Calculated properties

Q: What does HSE06 + spin-orbit coupling give for electron transport in tetragonal Li8N2Te [I41md]?
A: The maximum S²σ/τ at 300 K is 24 ×10¹⁰ W/(m K² s), the maximum S²σ/τ at 600 K is 51 ×10¹⁰ W/(m K² s) and the maximum S²σ/τ at 900 K is 67 ×10¹⁰ W/(m K² s).

Task: estimate the HSE06 + spin-orbit coupling result for electron transport in monoclinic BaAu2GeSe2S2 [C2].
Answer: maximum S²σ/τ at 300 K 5.1 ×10¹⁰ W/(m K² s), maximum S²σ/τ at 600 K 14 ×10¹⁰ W/(m K² s) and maximum S²σ/τ at 900 K 25 ×10¹⁰ W/(m K² s)

Q: What does HSE06 + spin-orbit coupling give for electrons in monoclinic BaBiO3 [C2/m]?
A: The max. power factor/τ (Seebeck magnitude ≥ 100 μV/K, T = 300 K) is 4.3 ×10¹⁰ W/(m K² s) and the max. power factor/τ (Seebeck magnitude ≥ 100 μV/K, T = 600 K) is 20 ×10¹⁰ W/(m K² s).

Q: What does HSE06 + spin-orbit coupling give for electron transport in monoclinic Cu2ZrTeS2 [C2/m]?
A: The maximum S²σ/τ at 300 K is 5.0 ×10¹⁰ W/(m K² s), the maximum S²σ/τ at 600 K is 13 ×10¹⁰ W/(m K² s) and the maximum S²σ/τ at 900 K is 18 ×10¹⁰ W/(m K² s).

Task: estimate the r2SCAN + spin-orbit coupling result for electron transport in costibite (CoSbS) (remark: The undoped crystal's own electrons and holes change the coefficient by 10 μV/K or more up to 10²⁰ per cm³ at 300 K, up to 10²⁰ at 600 K and up to 10²¹ at 900 K, and the second set's often at heavier doping and lower temperature too. Those values, of which some even have their sign reversed, hang on the overlap, and on giving electrons and holes the same relaxation time. r2SCAN can close a real gap. HSE06 gives these bands a gap of 0.58 eV).
Answer: max. power factor/τ (Seebeck magnitude ≥ 100 μV/K, T = 300 K) 6.5 ×10¹⁰ W/(m K² s)

Q: What does r2SCAN + spin-orbit coupling give for positive charge carriers (holes) in pilsenite (Bi4Te3) (remark: The undoped crystal's own electrons and holes change the coefficient by 10 μV/K or more up to 10¹⁹ per cm³ at 300 K, up to 10²⁰ at 600 K and up to 10²⁰ at 900 K, and the second set's often at heavier doping and lower temperature too. Those values, of which some even have their sign reversed, hang on the overlap, and on giving electrons and holes the same relaxation time. r2SCAN can close a real gap)?
A: The max. power factor/τ (Seebeck magnitude ≥ 100 μV/K, T = 300 K) is 19 ×10¹⁰ W/(m K² s).

Task: estimate the r2SCAN + spin-orbit coupling result for electron transport in orthorhombic RbCdAuS2 [Pcca].
Answer: max. power factor/τ (Seebeck magnitude ≥ 100 μV/K, T = 600 K) 13 ×10¹⁰ W/(m K² s)

Q: What does r2SCAN + spin-orbit coupling give for positive charge carriers (holes) in monoclinic Ge3SeS2 [P21/m] (remark: The undoped crystal's own electrons and holes change the coefficient by 10 μV/K or more up to 10¹⁸ per cm³ at 600 K and up to 10¹⁹ at 900 K, and the second set's often at heavier doping and lower temperature too. Those values, of which some even have their sign reversed, hang on the gap, and on giving electrons and holes the same relaxation time. r2SCAN usually makes a gap too narrow. HSE06 gives these bands a gap of 0.88 eV)?
A: The maximum S²σ/τ at 300 K is 4.8 ×10¹⁰ W/(m K² s) and the maximum S²σ/τ at 600 K is 13 ×10¹⁰ W/(m K² s).

Task: estimate the HSE06 + spin-orbit coupling result for positive charge carriers (holes) in tetragonal CaZnSbF [P4/nmm].
Answer: maximum S²σ/τ at 300 K 35 ×10¹⁰ W/(m K² s), maximum S²σ/τ at 600 K 68 ×10¹⁰ W/(m K² s) and maximum S²σ/τ at 900 K 97 ×10¹⁰ W/(m K² s)

Task: estimate the r2SCAN + spin-orbit coupling result for holes in CdAl4Sb4S [R3m] (remark: The undoped crystal's own electrons and holes change the coefficient by 10 μV/K or more up to 10¹⁸ per cm³ at 900 K, and the second set's often at heavier doping and lower temperature too. Those values hang on the gap, and on giving electrons and holes the same relaxation time. r2SCAN usually makes a gap too narrow. HSE06 gives these bands a gap of 1.14 eV).
Answer: maximum S²σ/τ at 300 K 3.3 ×10¹⁰ W/(m K² s), maximum S²σ/τ at 600 K 9.4 ×10¹⁰ W/(m K² s) and maximum S²σ/τ at 900 K 17 ×10¹⁰ W/(m K² s)

Q: What does r2SCAN + spin-orbit coupling give for electron transport in cubic Sn3As4 [P-43m] (remark: The undoped crystal's own electrons and holes change the coefficient by 10 μV/K or more up to 10¹⁸ per cm³ at 900 K, and the second set's often at heavier doping and lower temperature too. Those values hang on the gap, and on giving electrons and holes the same relaxation time. r2SCAN usually makes a gap too narrow. HSE06 gives these bands a gap of 1.09 eV)?
A: The max. power factor/τ (Seebeck magnitude ≥ 100 μV/K, T = 300 K) is 7.6 ×10¹⁰ W/(m K² s) and the max. power factor/τ (Seebeck magnitude ≥ 100 μV/K, T = 600 K) is 31 ×10¹⁰ W/(m K² s).

Task: estimate the r2SCAN + spin-orbit coupling result for holes in AgZnPS4 [I-4].
Answer: maximum S²σ/τ at 300 K 15 ×10¹⁰ W/(m K² s), maximum S²σ/τ at 600 K 37 ×10¹⁰ W/(m K² s) and maximum S²σ/τ at 900 K 46 ×10¹⁰ W/(m K² s)